compound & symmetry & case & theory & remark & result & measured \\
\hline
K2LiGaAs2 & Cmce & - & r2SCAN & - & m*h,∥c 0.45 m_0; mh* (∥ a) 0.59 m_0; hole effective mass along [010] 23 m_0 & - \\
CaMg2Ni9 & R-3m & - & r2SCAN & - & N_3d(EF) of Ca in states/(eV·Ca atom) 0.19; N_3d(EF) of Ni in states/(eV·Ni atom) 0.81 & - \\
CaPd2Ga & R-3m & - & r2SCAN & - & Ca-site Vzz -3.32 ×10²¹ V/m²; EFG asymmetry parameter η at the Ca site 0.00; Ca NQCC (absolute value) 3.28 MHz; highest ν_NQR(Ca) 0.702 MHz; Pd-site Vzz 8.20 ×10²¹ V/m²; EFG asymmetry parameter η at the Pd site 0.00 & - \\
La2Zr3Ge4 & P2_1/c & - & r2SCAN & - & magnetization 0.054 T; spin polarisation P(EF) -14 % & - \\
Ce2Co15Al2 & R-3m & - & r2SCAN & - & plasma energy ħω_p 2.91 eV; rms Fermi velocity ⟨v_F²⟩^(1/2) 2.41 ×10⁵ m/s; electrical resistivity times electron MFP 18.9 ×10⁻¹⁶ Ω m²; minimum plasma energy ħω_p 2.79 eV; ωp,max 3.15 eV; ρλ along the most favorable axis 18.4 ×10⁻¹⁶ Ω m² & - \\
Pd8In2S & P4/mmm & - & r2SCAN & - & energy below which phonons contribute half of the electrical resistivity at 77 K 11 meV & - \\
Fd-3m Ge(110) on I-42d CuGaSe2(110) & - & - & r2SCAN+rVV10 with HSE06 band edges & - & hole barrier from Ge into CuGaSe2 0.951 eV; electron barrier from CuGaSe2 into Ge 0.258 eV & the interface of Ge with CuGaSe2: valence band offset = 0.62 eV (in size, amorphous Ge on fractured CuGaSe2, staggered gaps, photoemission) \\
Na2Pb3PuSe6 & C2/m & - & r2SCAN+rVV10 shifted to the HSE06 gap & - & calculated absorption edge offset above Eg 0.24 eV; energy at which direct absorption first reaches 10 per micrometre 1.55 eV; absorption coefficient at 589 nm from direct transitions 11 per μm; maximum theoretical PV efficiency for a 0.5-micrometer-thick absorber (direct absorption only) 22.4 % & - \\
cadmium germanium nitride & I-42d & ε_biax = +0.8% in the (001) plane & r2SCAN & - & V/N 13.2 Å³ per atom & - \\
C3H6N6O5 & P2_1/c & - & MACE-MPA-0+D3(BJ) (machine-learned potential) & - & lowest ω_opt(Γ) (< 0 if imaginary) 32.61 cm⁻¹ & - \\
PdInIrO6 & P-31c & - & r2SCAN & - & In-site Vzz -1.29 ×10²¹ V/m²; EFG asymmetry parameter η at the In site 0.00; In NQCC (absolute value) 24.0 MHz; highest ν_NQR(In) 4.01 MHz; O-site Vzz -11.0 ×10²¹ V/m²; EFG asymmetry parameter η at the O site 0.29 & - \\
Rb2NaLiO2 & Ibam & - & r2SCAN+rVV10 & - & E_hull 38 meV atom⁻¹; energy of cohesion 3.07 eV per atom; density ρ 4.02 g/cc & - \\
AuSbTe & C2/c & (010) surface, terminated by AuSb over Te, from the bulk band edges & r2SCAN+rVV10 & - & surface ionization potential 4.80 eV & - \\
Hf2MnCo6 & Fmmm & - & r2SCAN & - & shear modulus 87.5 GPa; Young's modulus 224 GPa; Poisson's ratio (μ) 0.28; density ρ 10.7 g/cc; hydrostatic bulk modulus 170 GPa; universal anisotropic index 0.21 & - \\
La3Ni3Bi & P6_3/m & - & r2SCAN & - & number of electrons in occupied 6s states per Bi atom 1.6; centre of gravity of the occupied Bi 6s states with respect to the Fermi energy -10.62 eV; number of electrons in occupied 6p states per Bi atom 3.7; centre of gravity of the occupied Bi 6p states with respect to the Fermi energy -2.15 eV & - \\
TaIr2Ge2 & Pnnm & - & r2SCAN & - & density of states at the Fermi energy including spin-orbit interaction 0.41 per eV per atom & - \\
La2CoPdN & P4/mmm & - & r2SCAN & - & B0 102 GPa & - \\
Ti3Zr3VBi2 & P-62m & - & PBEsol & - & electronic density of states near the Fermi level (within about 0.2 eV) 0.974 states/eV per atom & - \\
Na2Cu2B12O21 & C2/c & - & r2SCAN+U & - & enthalpy of formation -2.47 eV per atom & - \\
P63/mmc Ti2AlC(0001) on I-42m Cu2CdGeSe4(103) & - & - & r2SCAN+rVV10 & - & smallest cross-interface atomic separation 2.48 Å; interface dipole Δ -0.38 eV & - \\
C14H16N2O3S & Pc & - & r2SCAN+rVV10 & - & conduction-band density-of-states effective mass 8.0 m_0; electron effective density of states (Nc) at 300 K 5.6e+20 per cm³; CB1–CB2 separation 0.00 eV; hole eff. mass 9.5 m_0; mdh* 8.4 m_0; effective valence band density of states (300 K) 6.1e+20 per cm³ & - \\
TlBi(CO3)2 & C2/c & - & r2SCAN & - & E_hull 5 meV atom⁻¹; energy of cohesion 5.03 eV per atom; density ρ 6.08 g/cc; heat of formation with spin-orbit effects included -1.289 eV per atom & - \\
Cr2Mn & P-3m1 & (21-30) surface & r2SCAN+rVV10 & - & surface energy per unit area 2.17 J/m² & - \\
CuMg2GaS4 & I-42m & Ga vacancy, in the growth that favours it most & r2SCAN with HSE06 band edges & - & formation energy at the VBM for charge state -3 7.84 eV & - \\
KSnPS4 & P2_1/c & - & r2SCAN & - & P–S nearest-neighbor distance 2.01 Å; Sn–S nearest-neighbor distance 2.72 Å; K–S nearest-neighbor distance 3.23 Å & - \\
Y2GaTe & Cmcm & (001) surface, 6.2 Å thick & HISS & - & vacuum work function 2.94 eV & - \\
MgCd3Se4 & P-43m & Se self-interstitial (Se(i)), Δμ at the growth limit of lowest defect ΔHf & r2SCAN+rVV10 with HSE06 band edges & - & formation energy at the VBM for charge state -2 6.55 eV & - \\
Sc3VO4Cl4 & Fmm2 & - & rVV10 & doubtful & harmonic mean of the directional hole effective masses 8.348 m_0 & - \\
Ca2TiO4 & Pbca & - & HSE06 & - & net spin moment 0.00 Bohr magnetons per atom & - \\
beta-copper(I) iodide & P-3m1 & - & r2SCAN shifted to the HSE06 gap + spin-orbit coupling & - & refractive index perpendicular to the c axis at 589 nm 2.41; n (E ∥ c, λ = 589 nm) 2.49 & CuI (F-43m): refractive index = 2.321 (at 632.8 nm); CuI (marshite, F-43m): refractive index = 2.346 (at 589 nm, natural crystal) \\
AgCd2InS4 & I-42m & - & r2SCAN & - & rate of change of band-gap energy with temperature at 300 K -0.26 meV/K; zero-point motion correction to the bandgap -83 meV; Eg(300 K) − Eg(static lattice) -126 meV; change in band gap from 0 to 300 K -43 meV; mean ε∞ 6.00 & - \\
4H-germanium & P6_3/mmc & (0001) surface & r2SCAN & - & surface energy per unit area 1.35 J/m² & Ge (Fd-3m): surface energy = 1.06 J/m² ({111} implied) \\